Calculated properties

r2SCAN meta-GGA predicts that a vacancy of Si next to interstitial O in zinc-blende SiGe (F-43m) (an ordered alloy) (remark: v_Si–O_i(-2) can rearrange into a lower defect) has a pairing energy (positive = bound) for Vac(Si) (q = -2) + O(i) (q = 0) → (Vac(Si)-O(i)) (q = -2) of 0.97 eV. HSE06 hybrid DFT gives the P–O complex (PIn–OP) in zinc-blende InP a pairing energy (positive = bound) for O(P) (q = +1) + P(In) (q = +2) → (O(P)-P(In)) (q = +3) of 0.39 eV and a pairing energy (positive = bound) for O(P) (q = +1) + P(In) (q = 0) → (O(P)-P(In)) (q = +1) of 2.04 eV. HSE06 hybrid DFT gives the vacancy–P complex (VSi–PSi) in tetragonal ZrSiO4 (I4_1/amd) (remark: P_Si–v_Si(+1) can rearrange into a lower defect; the host may rearrange around P_Si–v_Si(+1); P_Si–v_Si can rearrange into a lower defect; v_Si(0) can rearrange into a lower defect; the host may rearrange around v_Si(0); v_Si can rearrange into a lower defect) a pairing energy (positive = bound) for P(Si) (q = +1) + Vac(Si) (q = 0) → (P(Si)-Vac(Si)) (q = +1) of -0.28 eV. PBE0 gives the Si–N complex (SiAl–NO) in rhombohedral AlLaO3 (R-3c) (remark: N_O–Si_Al(+5) may not be converged) a pairing energy (positive = bound) for N(O) (q = +4) + Si(Al) (q = +1) → (N(O)-Si(Al)) (q = +5) of -0.23 eV. PBE0 gives the vacancy–F complex (VZr–FO) in monoclinic ZrO2 (P2_1/c) (remark: the host may rearrange around F_O–v_Zr(+1); F_O–v_Zr can rearrange into a lower defect; the host may rearrange around v_Zr(0); v_Zr can rearrange into a lower defect) a pairing energy (positive = bound) for F(O) (q = +1) + Vac(Zr) (q = 0) → (F(O)-Vac(Zr)) (q = +1) of 0.40 eV. HSE06 hybrid DFT predicts that the F–Na complex (F(i)–Na(Ca)) in fluorite CaF2 (remark: the host may rearrange around F_i(+1)) has a pairing energy (positive = bound) for Na(Ca) (q = 0) + F(i) (q = +1) → (Na(Ca)-F(i)) (q = +1) of 0.52 eV. HSE06 hybrid DFT gives Sn on Si's site next to interstitial Li in diamond cubic Si (Fd-3m) a pairing energy (positive = bound) for Sn(Si) (q = 0) + Li(i) (q = +1) → (Sn(Si)-Li(i)) (q = +1) of 0.06 eV. r2SCAN meta-GGA predicts that B on N's site next to C on N's site in h-BN (P63/mmc) (remark: B_N(+1) may not be converged) has a pairing energy (positive = bound) for B(N) (q = +1) + C(N) (q = 0) → (B(N)-C(N)) (q = +1) of 1.95 eV. r2SCAN meta-GGA predicts that the F–C complex (FO–CO) in alpha-quartz SiO2 (remark: the host may rearrange around C_O–F_O(+3); C_O–F_O(+3) may not be converged) has a pairing energy (positive = bound) for C(O) (q = +2) + F(O) (q = +1) → (C(O)-F(O)) (q = +3) of -1.23 eV. HSE06 hybrid DFT gives the H–Cl complex (H(i)–Cl(O)) in corundum (Al2O3) (remark: a lower state of Cl_O–H_i(+3) may be missing) a pairing energy (positive = bound) for E_F at the VBM of 0.67 eV. r2SCAN meta-GGA gives the vacancy–B complex (VN–BSi) in sinoite (Si2N2O) (remark: B_Si–v_N can rearrange into a lower defect; v_N can rearrange into a lower defect) a pairing energy (positive = bound) for B(Si) (q = -1) + Vac(N) (q = +1) → (B(Si)-Vac(N)) (q = 0) of 3.05 eV and a pairing energy (positive = bound) for B(Si) (q = -1) + Vac(N) (q = -1) → (B(Si)-Vac(N)) (q = -2) of -0.87 eV. HSE06 hybrid DFT gives the Sc–Hf complex (ScAl–HfAl) in wurtzite AlN a pairing energy (positive = bound) for E_F at the VBM of 0.01 eV, a pairing energy (positive = bound) for E_F at midgap of 0.01 eV, a pairing energy (positive = bound) for E_F at the CBM of 0.78 eV and a pairing energy (positive = bound) for neutral defects of 0.52 eV.